First-principles data

crystal, symmetry, system, theory, result
Rb2YP2S7, C2, -, r2SCAN+rVV10, Bader partial charge averaged over Rb sites 0.84 e; Bader partial charge averaged over Y sites 2.05 e; Bader partial charge averaged over P sites 1.52 e; Bader partial charge averaged over S sites -0.97 e
Mg2Co2Ge, P4/mbm, -, r²SCAN, theoretical density 5.27 g/cm^3
Y2ZnSe, R-3m, -, r²SCAN, intraband plasma frequency 3.44 eV; rms Fermi velocity ⟨v_F²⟩^(1/2) 4.69 ×10⁵ m/s; resistivity–mean free path product (ρλ) 20.6 ×10⁻¹⁶ Ω m²; smallest intraband plasma frequency 2.52 eV; maximum plasma energy ħω_p 3.82 eV; ρλ along the most favorable axis 16.9 ×10⁻¹⁶ Ω m²
Ca2Mo3O8, P6_3mc, at 600 kelvin, r2SCAN+U, force from third-order IFCs as % of that from second-order IFCs at classical thermal displacements 23; percent of heat-carrying phonon scattering due to four-phonon processes 11; 100 × κ_C/(κ_P + κ_C) 19